DFT (PBEsol) gives titanium vanadium carbide (TiVC) (#31) a lowest ω_opt(Γ) (< 0 if imaginary) of 51.33 cm-1, an electron-phonon coupling parameter of 0.321 and an electron mean free path λ (300 K) of 4.971 nm.
DFT (r2SCAN) predicts that Y3Mg3Ir2Pt intermetallic (#189) has an ε2 at 3 eV excluding the intraband (Drude) term of 13 and an ε2 at 5 eV excluding the intraband (Drude) term of 5.2.
DFT (r2SCAN) predicts that CoRu3 (P-6m2) has a bulk elastic modulus of 291 GPa.
DFT (r2SCAN) predicts that uranium ruthenium boride (URu3B2) (#191) has a 2p-projected electron count per B site in the occupied bands of 2.3 and a mean energy of the filled boron 2p states measured from the Fermi level of -4.07 eV.